Calculated properties

## C₈H₁₃BaCoNO₁₀ (P1̄, #2)
r2SCAN+U+rVV10 shifted to the HSE06 gap results
long-wavelength refractive index: 1.64
ε∞: 2.70
real part of the complex refractive index at 589 nm: 1.66
Δn (long-wavelength limit): 0.067
Δn at 589 nm: 0.071
Abbe's number: 53